DFT results

r²SCAN+rVV10 predicts that K2CaZnBi2 (Ibam) has a unit-cell volume (24 atoms) of 834.2 Å³.

HSE06 gives Cu4 Ge1 Mg2 S6 Se2 Si1 (Cm, no. 8) a unit-cell volume of 637.9 Å³ and a number of formula units Z of 2.